Computed values

r²SCAN+U predicts that BaCoF6 (space group R-3m) has a total spin moment of 0.00 μB per formula unit.

r2SCAN gives NiAg2Mn2O6 (space group R3) (remark: another spin order may be lower) a total spin moment of 2.00 μB per formula unit.

r2SCAN predicts that CoAgSnGe2 (space group P3_121) (remark: the magnetic order is undecided) has a total spin moment of 0.12 μB per formula unit.

SOGGA11 predicts that NaCuMnSe2 (space group Cm) has a total spin moment of 0.00 μB per formula unit.

r²SCAN+rVV10 predicts that Li4PtH4 (space group I4/m) has a total spin moment of 0.00 μB per formula unit.

HSEsol gives scheelite-type HfSiO4 (space group I41/a) a total spin moment of 0.00 μB per formula unit.

revTPSS predicts that ferric oxide (space group R-3c) (remark: other calculations of this phase find no net moment) has a total spin moment of 2.00 μB per formula unit.

r2SCAN predicts that BaB2O4 (space group P212121) has a total spin moment of 0.00 μB per formula unit.

LAK predicts that RuBiO3 (space group Pm-3m) (remark: another spin order may be lower) has a total spin moment of 1.14 μB per formula unit.

PBEsol+SOC gives caesium hexachloroosmate (space group Fm-3m) a total spin moment of 1.48 μB per formula unit.

r2SCAN gives Hf2Fe3Ni4 (space group C2/m) (remark: another spin order may be lower) a total spin moment of 7.07 μB per formula unit.

r2SCAN predicts that alpha-NaVO3 (space group C2/c) has a total spin moment of 0.00 μB per formula unit.